First-principles data

Compound; Space group; Case; Method; Result
ThPt₃ intermetallic; Pm3̄m; -; r2SCAN, from the Fermi surface; mean plasma frequency 2.18 eV
MoVS2Te2; P-6m2; Cl substituting for S, 12.5% Cl; AM05; "density of electronic states g(E) within roughly 0.4 eV on either side of the Fermi level 0.652 states/eV per atom; spin polarization near E_F -12.08 %; total magnetic moment per cell 3.751 μB; highest spin moment of any atom 0.674 μB"